Calculated properties

r2SCAN predicts that cubic cesium rubidium aluminum chloride (Cs<sub>2</sub>RbAlCl<sub>6</sub>) (No. 225) has a net magnetization of 0.00 μB per atom.
PBEsol predicts that ilmenite-type cadmium metagermanate has a lowest zone-center optical phonon frequency (negative if imaginary) of 109.4 cm^-1, a lattice thermal conductivity at 300 K, averaged over x, y and z of 7.768 W m-1 K-1, a 300 K lattice thermal conductivity (LTC) transverse to the c axis of 8.327 W m-1 K-1, a c-axis lattice thermal conductivity at 300 K of 6.648 W m-1 K-1 and an average κ<sub>L</sub> at 300 K (isotopically pure) of 7.888 W m-1 K-1.